Calculated properties

With r2SCAN, we obtain for the 121Sb Mössbauer spectrum of Y2Ni4GeSb3 in P-4m2 an average isomer shift relative to InSb of 2.20 mm/s.
With r2SCAN, we obtain for 121Sb Mössbauer spectroscopy of Mn3Sb2 in R-3m an average isomer shift relative to InSb of 0.19 mm/s.
With r2SCAN, we obtain for 121Sb Mössbauer spectroscopy of IrLa2Ni4Sb3 in P-4m2 an average isomer shift relative to InSb of 1.99 mm/s.